First-principles data

Crystal	Symmetry	Functional	Volume of the unit cell (8 atoms) [Å³]	Volume per atom [Å³]
AlN	F-43m	r2SCAN	83.44	10.43